DFT results

orthorhombic ThSm3As4 [#65]; r2SCAN+rVV10; unit cell volume 418.9 Å³; number of atoms in the cell 16
monoclinic Ga6N3As2Sb [#8]; DFT-PBEsol; volume of the conventional unit cell (24 atoms) 410.7 Å³